Calculated properties

When W2O5Cl2 (C2/m) (gap: HSE06) is calculated with the Bethe-Salpeter equation (on r2SCAN's bands, from HSE06's gap), the photon energy of the first bright exciton (counted from HSE06's gap) is 2.99 eV.
When SrCa2WO6 (Pc) (gap: HSE06) is calculated with the Bethe-Salpeter equation (on r2SCAN's bands, from HSE06's gap), the photon energy of the first bright exciton (counted from HSE06's gap) is 3.98 eV.
When AgNbMoO6 (P2_1) (gap: HSE06) is calculated with the Bethe-Salpeter equation (on r2SCAN's bands, from HSE06's gap), the photon energy of the first bright exciton (counted from HSE06's gap) is 3.20 eV.